Task: estimate the PET-MAD-S 1.6 (machine-learned potential) result for Y2AgF8 in C2/m.
Answer: unit-cell volume 319.9 Å³ and number of atoms in the cell 22

Task: estimate the DFT-r2SCAN result for Li2Ba3In5 in P4/mbm.
Answer: unit-cell volume 628.8 Å³ and number of formula units Z 2